Within PET-MAD-S 1.6 (machine-learned potential), Cs2NaCaF6 (Fm-3m, no. 225) (at 6 GPa) is found to have a mean atomic volume of 16.1 Å^3/atom.